Computed values

Task: estimate the r2SCAN+SOC result for YC6 (R-3m, No. 166).
Answer: unit-cell volume (hexagonal axes) 214.9 Å³ and number of formula units Z 3

Q: What does HSE06 give for Cd2HgTe3 (Cc)?
A: The unit cell volume is 848.5 Å³, the number of atoms in the cell is 24 and the volume per atom is 35.35 Å³.

Q: What does r2SCAN give for Ge2C3 (C2/m, No. 12)?
A: The cell volume V is 217.4 Å³, the number of atoms in the cell is 20 and the volume per atom is 10.87 Å³.

Q: What does r2SCAN give for In2PdBa8 (C2/m, No. 12)?
A: The cell volume (Z = 2) is 977.7 Å³ and the volume per atom is 44.44 Å³.